Crystal; Symmetry; System; Theory; Result
Al6B5O15F3; P6_3/m, No. 176; at 300 K; r2SCAN; "lattice thermal conductivity along the a axis 11 W/m·K; κ_lat (b axis) 11 W/m·K; κ_lat (c axis) 24 W/m·K"
calcium-ferrite-type Ga2CaO4; -; at 300 K; r2SCAN; "κL 7.8 W/m·K; lattice contribution to thermal conductivity in the isotopically pure limit 7.9 W/m·K; lattice thermal conductivity at a crystallite size of 100 nm 5.9 W/m·K; phononic thermal diffusivity 2.5 mm²/s; ρc_v 3.11 MJ/(m³ K); anharmonic phonon linewidth as a percentage of phonon frequency (weighted by heat capacity) 2.2"
Al2GeS; I-42d; at 300 K; r2SCAN; "κL 17 W/m·K; lattice contribution to thermal conductivity in the isotopically pure limit 17 W/m·K; lattice thermal conductivity at a crystallite size of 100 nm 7.1 W/m·K; phononic thermal diffusivity 10 mm²/s; ρc_v 1.66 MJ/(m³ K); anharmonic phonon linewidth as a percentage of phonon frequency (weighted by heat capacity) 0.71"
V3GaNiSe8; R3m, No. 160; at 600 K; r2SCAN; "κL 1.4 W/m·K; lattice contribution to thermal conductivity in the isotopically pure limit 1.4 W/m·K; lattice thermal conductivity at a crystallite size of 100 nm 1.0 W/m·K; phononic thermal diffusivity 0.71 mm²/s; ρc_v 1.96 MJ/(m³ K); anharmonic phonon linewidth as a percentage of phonon frequency (weighted by heat capacity) 4.9"